DFT results

1. rhombohedral FeAl (R-3m, #166): r2SCAN convex hull distance ΔE$_{hull}$ 11 meV atom⁻¹, atomization energy per atom 4.36 eV atom⁻¹, density of states at the Fermi level 0.57 per eV per atom, bare electronic specific heat coefficient γ 2.68 mJ/(mol K²), ρ 5.23 g/cm^3; vs experiment: FeAl (Pm-3m): density 5.56 g/cm³
2. tetragonal Ca$_4$Pd$_3$Pt (P4/mmm, #123): r2SCAN convex hull distance ΔE$_{hull}$ 14 meV atom⁻¹, atomization energy per atom 4.03 eV atom⁻¹, density of states at the Fermi level 0.30 per eV per atom, bare electronic specific heat coefficient γ 5.60 mJ/(mol K²), ρ 6.58 g/cm^3, formation energy with SOC -0.719 eV atom⁻¹